Q: What does HSE06 hybrid DFT give for Ir2CdNaO6 (No. 12)?
A: The calculated E_g is 0.00 eV.

Task: estimate the r2SCAN+U result for SnNiLiO4 (No. 74).
Answer: formation energy -1.67 eV atom⁻¹

Task: estimate the r2SCAN meta-GGA result for Co2NiSe2 (No. 139).
Answer: maximum local moment m_max 1.96 μ_B, magnetization 0.58 T, modulus of the electron spin polarization P(E_F) 56 % and energy of the lowest non-ferromagnetic order relative to the ferromagnetic state 4.9 meV per magnetic atom

Task: estimate the DFT (PBE) result for K4GeO4 (No. 15).
Answer: formation energy -1.65 eV atom⁻¹

Task: estimate the HSE06 hybrid DFT result for ScNaS2 (No. 227).
Answer: calculated E_g 2.58 eV

Task: estimate the DFT (PBE) result for AgW3 (No. 10).
Answer: atomic volume 16.4 Å3/atom

Task: estimate the DFT (PBEsol) result for ZrHfSe3Te (No. 6) (remark: doubtful).
Answer: electronic DOS in a window of about ±0.2 eV centered on the Fermi energy 0.157 states/eV per atom

Q: What does r2SCAN+rVV10, from the optical spectrum give for Y2B3C2 (No. 65)?
A: The intraband plasma frequency is 4.75 eV.

Q: What does HSE06 hybrid DFT give for Li7O2N (No. 160)?
A: The calculated E_g^dir is 1.38 eV, the ρ is 1.72 g/cm^3 and the decomposition energy (negative if stable) is 110 meV/atom.

Q: What does r2SCAN meta-GGA give for Ni2ScSi (No. 225)?
A: The ρ is 6.20 g/cm^3, the decomposition energy (negative if stable) is 164 meV/atom, the cohesive energy E_c is 5.13 eV atom⁻¹ and the N(E_F) is 0.54 per eV per atom.

Q: What does DFT-LDA give for Bi_Ge (4-fold site) in Ge3Si3N8 (No. 44) (1 in 6) (remark: doubtful: it includes the strain energy of another functional's geometry)?
A: The energy of substitution is 4.75 eV.

Q: What does PBE+D3 give for cubic K2SiF6 (No. 225) (-1.6% uniaxial strain along [001]) (remark: doubtful)?
A: The m_h* (harmonic average over directions) is 5.374 mₑ.

Q: What does DD-r2SCANH with spin-orbit coupling give for SnRbF3 (No. 161)?
A: The difference between the lowest direct and fundamental band gaps (E_dir − E_g) in DD-r2SCANH is 0.35 eV.

Task: estimate the r2SCAN with spin-orbit coupling result for BaGaGeH (P3m1).
Answer: single-axis share of the spin texture at the conduction band minimum in r²SCAN 50 %, CB-edge spin splitting Δ_c from r2SCAN 0.000 meV, r²SCAN spin-splitting energy ΔE at the VBM 50 meV, CBM Rashba splitting parameter calculated with r²SCAN 0.15 eV Å and valley splitting at the valence band maximum (r2SCAN) 0.000 meV

Task: estimate the DFT (PBEsol) result for Mn3LuB2 (No. 191).
Answer: mean spin polarisation of the phonon-limited current 7 %, highest spin polarisation of the phonon-limited conductivity along any direction 45 %, magnitude of the mean spin polarization P of the phonon-limited conductivity 7 % and minimum eigenvalue of the electron-phonon resistivity tensor ρ_e-ph at 300 K 18.82 μΩ-cm

Task: estimate the r2SCAN meta-GGA result for Ir7Os5 (No. 148) (no spin).
Answer: G 253 GPa and elastic modulus (E) 627 GPa

Q: What does r2SCAN meta-GGA give for Zr3Al4Zn3N10 (No. 160)?
A: The ρ is 5.15 g/cm^3.

Task: estimate the PBE+U result for ZnCdMg2O4 (No. 156) (remark: doubtful).
Answer: static dielectric constant ε_0 8.3

Task: estimate the DFT (PBEsol) result for Sb4C3 (R-3m).
Answer: incompressibility 62 GPa

Q: What does r2SCAN meta-GGA give for MoTi2B2 (No. 65)?
A: The net spin moment is 0.00 μ_B/atom.

Q: What does DFT (PBEsol) give for W2Ta (No. 69) (+1.2% uniaxial strain along [001])?
A: The electronic DOS in a window of about ±0.2 eV centered on the Fermi energy is 0.439 states/eV per atom, the Fermi velocity averaged over the Fermi surface is 7.890 10⁵ m/s, the ΔE vs. the undeformed cell is 2.132 meV/atom and the uniaxial stress (+ tensile, − compressive) is 3.441 GPa.

Task: estimate the HSE (33% exact exchange) defect energies in mass action result for GaAs:Be (32% AlAs, [Be] = 10^19.5 cm⁻³, growth temperature 900 °C, anion share 0.65).
Answer: log10 hole carrier concentration (cm-3) 19.46, log₁₀(solubility/cm⁻³) 19.83 and chemical potential excess over saturation -0.150 eV

Q: What does r2SCAN+rVV10 give for In3ICl2 (C2/m)?
A: The conduction-band density of states effective mass is 0.33 mₑ, the effective electron mass m_n* in the direction of lowest mass is 0.23 mₑ, the maximum directional electron effective mass is 0.47 mₑ, the splitting between the lowest and next conduction bands at the conduction band minimum is 0.39 eV, the hole density-of-states effective mass is 0.84 mₑ and the m_h* along the lightest direction is 0.21 mₑ.

Q: What does DFT (PBEsol) give for wurtzite BP (P63mc) (-2.4% biaxial strain in the (11-20) plane)?
A: The a is 3.128 Å, the c is 5.148 Å, the ρ is 3.135 g/cm^3, the average nearest-neighbour interatomic distance is 1.916 Å, the d_min(B–first shell) is 1.916 Å and the longest B bond length in the first coordination shell is 1.936 Å.
Measurements on unstrained BP (sphalerite, F-43m) find a density of 2.9 g/cm³ (low-temperature form).